| formula | space group | method | strongest infrared line [cm-1] | strongest infrared line's intensity [km/mol] | total infrared intensity [km/mol] | highest polar longitudinal frequency [cm-1] | experimental value |
|---|---|---|---|---|---|---|---|
| wurtzite-derived Mg₂PN₃ | - | r2SCAN | 978 | 1299 | 6225 | 1123 | - |
| PtDySb | F4̄3m | r2SCAN | 126 | 66.8 | 109 | 154 | - |
| Bi₂Ba₄O₉ | P1̄ | r2SCAN | 238 | 1016 | 10638 | 642 | - |
| filled skutterudite CeFe4P12 | Im-3 | r2SCAN | 390 | 9701 | 16919 | 442 | - |
| ScOF | P2₁/c | r2SCAN | 485 | 577 | 2391 | 794 | - |
| TiSrBaS₄ | P2₁/m | r²SCAN+rVV10 and r²SCAN | 460 | 452 | 2283 | 505 | - |
| MgHgSi2As4 | I-4 | r2SCAN | 388 | 983 | 2212 | 403 | - |
| OsGd₃O₇ | Amm2 | r²SCAN and HSE06 | 264 | 1712 | 12527 | 842 | - |
| CeRbS₂ | R3̄m | r²SCAN+rVV10 and HSE06 | 174 | 1149 | 1410 | 290 | - |
| MgAl2Se4 | R-3m | r²SCAN+rVV10 and r²SCAN | 284 | 1363 | 2328 | 481 | - |
| Cd₂TeS | P4̄m2 | r²SCAN+rVV10 and r²SCAN | 239 | 460 | 935 | 272 | - |
| alpha-quartz BeF2 | P3121 | r2SCAN | 764 | 792 | 1435 | 995 | - |
| ZrSrGe₂O₇ | C2 | r2SCAN | 720 | 1714 | 9432 | 884 | - |
| Al₃AsTe₃ | Cm | r²SCAN+rVV10 and r²SCAN | 309 | 445 | 2163 | 392 | - |
| Cd₂TeSe | I4̄2d | r²SCAN+rVV10 and r²SCAN | 149 | 147 | 579 | 197 | CdSe0.5Te0.5 (alloy, wurtzite, P63mc): zone-centre LO phonon = 194 cm⁻¹ (single crystal, 300 K, CdSe-like mode, average of A1 and E1, far-infrared reflectivity) |
| Bi₃O₇As | R3m | r2SCAN | 598 | 2507 | 10463 | 791 | - |
| KS₃ | P2₁/c | r²SCAN+rVV10 and r²SCAN | 496 | 51.2 | 355 | 511 | - |
| AlScCaSiO₆ | C2 | r2SCAN | 902 | 830 | 8120 | 1048 | - |
| BaFe₂P₄O₁₄ | P1̄ | r²SCAN+U and HSE06 | 1053 | 2395 | 18852 | 1275 | - |
| InBa₃As₃ | Pnma | r²SCAN+rVV10 and r²SCAN | 132 | 391 | 1789 | 207 | - |
| Bi₄CaO₉ | P2/c | r2SCAN | 312 | 1653 | 12271 | 631 | - |
| Bi₂Te₂S | R3m | r²SCAN+rVV10 and r²SCAN | 64 | 1975 | 3867 | 216 | - |
| Ba₂TeSe₅ | Cm | r²SCAN+rVV10 and r²SCAN | 124 | 201 | 887 | 226 | - |
| PoO₂ | Fm3̄m | r2SCAN | 77 | 4729 | 4729 | 519 | - |
| In₄SiS₄ | Cc | r²SCAN+rVV10 and r²SCAN | 98 | 536 | 4523 | 523 | - |
| AlZnON | Pmc2₁ | r2SCAN | 541 | 848 | 2998 | 880 | - |
| Li2MnO2 | P-3m1 | r²SCAN+U and HSE06 | 475 | 1253 | 2664 | 689 | - |
| anti-bixbyite Mg₃N₂ | - | r2SCAN | 484 | 1935 | 3889 | 677 | - |
| C₂H₆SeSCl₂ | P2₁ | r²SCAN+rVV10 and r²SCAN | 199 | 288 | 1402 | 3165 | - |
| Cs₂NiFeC₆N₆ | Fm3̄m | r²SCAN and HSE06 | 2131 | 3647 | 4723 | 2149 | - |
| Ba₁₂Cl₅F₁₉ | P6̄2m | r2SCAN | 190 | 1100 | 7803 | 350 | - |
| Sr4Sn3O10 | I4/mmm | r2SCAN | 248 | 2782 | 12175 | 783 | - |